1. Ta3Pt3Ge2Si [P-6]: DFT-PBE unit-cell volume (9 atoms) 144.4 Å³, volume per atom 16.05 Å³
2. PtZn2Al [Pmmn]: DFT-PBEsol unit-cell volume (8 atoms) 112.6 Å³
3. HfZr2TiSe8 [R3m]: DFT-PBEsol unit-cell volume (hexagonal axes, 36 atoms) 743.1 Å³
4. V5Si3 [I4/mcm]: MACE-MPA-0 (a learned potential that was trained on PBE), at its own relaxed structure and not DFT's unit-cell volume 415.4 Å³, number of formula units Z 4
5. CsMg2Zn2As3 [Pmmm]: DFT-r2SCAN unit-cell volume 200.6 Å³, number of atoms in the cell 8
6. SnTe2 [R-3m]: r2SCAN+rVV10 unit-cell volume (hexagonal axes, 9 atoms) 286.5 Å³
7. tetragonal PbTiO3 [P4mm]: BLYP unit-cell volume 74.28 Å³, number of atoms in the cell 5
8. HfAgZn2 [Fm-3m]: PBEsol+SOC unit-cell volume (16 atoms) 255.7 Å³